Calculated properties

formula  space group  method  total magnetic moment per atom [μB per atom]
HfTiCoRh  F-43m  DFT-r2SCAN  0.43
La4YMg  P4/mmm, no. 123  DFT-r2SCAN  0.04
SrBiPuO6  P-31c, no. 163  r2SCAN+U  0.00
CrNi5Pt6  Immm, no. 71  DFT-r2SCAN  0.24
Pb3Cu8ZnO8  C2, no. 5  r2SCAN+U  0.00